Simulation summary

## LaAlO3(10−10) (rhombohedral perovskite structure) with a K(110) overlayer
r2SCAN+rVV10 results
remark: this method failed a lab check: a work of adhesion's change between two substrates
ideal work of separation (W_sep): 0.50 J m⁻²
adhesion work (no more than twice the surface energy of the metal): 0.26 J m⁻²
contact angle (CA): 0 degrees

## P-3m1 ZrS2(0001) on P63/m Ba4Ta2O9(0001)
r2SCAN+rVV10 results
separation work: 0.32 J m⁻²
minimum interfacial distance: 3.27 Å
interfacial dipole: 2.25 eV

## V3Si(100) [Pm-3n]/BaSnF6(01-12) [R-3] interface
r2SCAN+rVV10 results
remark: this method failed a lab check: work of separation
separation work: 2.22 J m⁻²

## Y3Ge4(001) [Cmcm]/BaNbO3(100) [Pm-3m] interface
r2SCAN+rVV10 results
separation work: 1.87 J m⁻²
minimum interfacial distance: 2.36 Å
Φ(Y3Ge4) − Φ(BaNbO3): 0.470 eV